Calculated properties

hexagonal AcBr3(11-20) covered by B1 LuN(100) / r2SCAN+rVV10 with HSE06 band edges / valence-band offset (film minus the substrate): 4.04 eV / conduction-band offset (film minus the substrate): 0.17 eV
KRuF6 [No. 166], Mössbauer hyperfine parameters of 99Ru / DFT (r2SCAN) / Ru isomer shift relative to Ru metal: 0.09 mm/s / electric quadrupole interaction parameter eQV_zz for ruthenium: -0.05 mm/s / electric field gradient Vzz at Ru: -0.67 ×10²¹ V/m² / Ru quadrupolar asymmetry parameter ηQ: 0.00
Nb2NiCu [No. 123] / DFT (r2SCAN) / partial DOS of Nb 4d states at EF per eV and Nb atom: 0.91 / partial DOS of Ni 3d states at EF per eV and Ni atom: 0.69 / partial DOS of Cu 3d states at EF per eV and Cu atom: 0.17
Ca2(HF)2(AsF6)(HF2)2F [No. 95] / DFT (r2SCAN) / electron effective mass: 1.40 m0